Computed values

MgScGaS4 [Imma, no. 74] by r2SCAN -> elastic constant (C11) 141 GPa, elastic constant (C12) 43.4 GPa, elastic constant (C13) 64.6 GPa, elastic constant (C22) 146 GPa, elastic constant (C23) 59.8 GPa, elastic constant (C33) 122 GPa
K2Cd(N3)4 [C2/m, no. 12] by r2SCAN -> elastic constant (C11) 37.6 GPa, elastic constant (C12) 17.7 GPa, elastic constant (C13) 14.9 GPa, elastic constant (C22) 40.5 GPa, elastic constant (C23) 14.3 GPa, elastic constant (C33) 19.3 GPa